| compound | space group | functional | unit cell volume (12 atoms) [Å³] |
|---|---|---|---|
| Ti8Ir3Ag | P4/mmm | PET-OMat-S (machine-learned potential) | 192.3 |